DFT results

[r2SCAN] RuN2 (Pnnm), at 9 GPa: atomic volume = 8.7 Å3/atom
[GFN1-xTB (tight binding)] InAl2PAs2 (I-4m2), at 1 GPa: atomic volume = 22.9 Å3/atom